Crystal  Space group  Method  ⟨ωph⟩ (r2SCAN+U) [cm^-1]  Phonon ω_max (r2SCAN+U) [cm^-1]  Vibrational zero-point energy at the r2SCAN+U level [meV/atom]
Li3Ni5FeO9  C2/m  r²SCAN+U, harmonic  345  589  64.1